Ag2In2TeSe3 (space group C2), at 300 K by r²SCAN+rVV10 -> lattice thermal conductivity κL in the a direction 0.70 W/(m·K), κL,b 0.61 W/(m·K), lattice thermal conductivity κl in the c direction 0.73 W/(m·K)
c-boron nitride, point defect Si_N by DD-RSH-CAM -> 0–0 transition energy for electron capture starting from charge state 0 3.24 eV, lattice relaxation energy for electron capture by the 0 charge state 0.71 eV, average vibrational quantum for electron capture by a centre of charge 0 137 meV, Huang–Rhys factor (lower bound) for electron capture in the 0 charge state 5.2, configuration-coordinate crossing-point barrier for electron capture by the 0 charge state 2.26 eV, photoluminescence peak energy for radiative recombination of a conduction-band electron with the defect in charge state 0 2.53 eV
V2KRbCs2O7 (space group C2/m, no. 12) by r2SCAN -> hull distance 0.0 meV/atom, cohesive energy of the solid 4.96 eV per atom, density 3.88 g/cm^3
DyTlSe2 (space group R-3m, no. 166), p-type carriers by HSE06 -> largest ratio of power factor to scattering time at room temperature 2.4 ×10¹⁰ W/(m K² s), largest ratio of power factor to scattering time at 600 K 6.5 ×10¹⁰ W/(m K² s), largest ratio of power factor to scattering time at 900 K 12 ×10¹⁰ W/(m K² s)